First-principles data

Calculations on Ba3PaF10 [Cmcm] with r2SCAN yield a magnetisation of 0.049 T.
Calculations on PbZnOTe [P63mc] with PBEsol yield a static permittivity of 26.9.
With r2SCAN, we obtain for NbCoP [Pnma] a site moments (Nb) of 0.05 μB and a site moments (Co) of 0.74 μB.
Calculations on ZrNbV₂Ge₂ [P4mm] with r2SCAN yield an elastic constant (C11) of 206 GPa, an elastic constant (C12) of 169 GPa, an elastic constant (C13) of 81.6 GPa, an elastic constant (C33) of 327 GPa, an elastic constant (C44) of 84.0 GPa and an elastic constant (C66) of 162 GPa.
Calculations on Cu2GeMoO6 [Ima2] with r2SCAN yield an energy of formation of -1.49 eV per atom.
Calculations on Ga₂Te₃ (gallium(III) telluride) [Cc] with r²SCAN+rVV10 yield a shear modulus of 20 GPa and a Young's modulus of 49 GPa.
Calculations on Mg₁₄ZrV [Amm2] with r2SCAN yield a mean Bader basin volume (Mg) of 16.7 Å³, a mean Bader basin volume (Zr) of 65.0 Å³ and a mean Bader basin volume (V) of 48.9 Å³.
Calculations on C₆H₁₂N₁₀O₃ [P-1] with r²SCAN + spin-orbit coupling yield a valence spin splitting of 0.00 meV, a valence spin splitting coefficient α of 0.00 eV Å, a conduction spin splitting of 0.00 meV and a conduction spin splitting coefficient α of 0.00 eV Å.
With r2SCAN, we obtain for Au (gold) [P4₁32] a density of 18.07 g/cm³, an energy above competing phases of 65 meV/atom, a cohesive energy of 3.36 eV/atom and a states at Fermi level of 0.29 per eV per atom. In experiments on Au (fc cubic, Fm-3m), the density is 19.3 g/cm³ (293 K). In experiments on Au (fcc, Fm-3m), the cohesive energy is 3.81 eV per atom.
With r²SCAN+rVV10, we obtain for the CaI₂(0001)/BeO(10-10) interface a work of separation of 0.231 J/m², a shortest distance across of 3.49 Å and an interface dipole of -0.248 eV.
With r2SCAN, we obtain for LaIn₂BiTeS₃ [Pm] an energy of formation of -0.97 eV per atom.
With r²SCAN with HSE06 band edges, we obtain for tin on the indium site in InAl₂P₃ [Cc] (in the growth that favours it most) (remark: further charges may be stable) a formation energy with Fermi level in mid gap of 0.06 eV.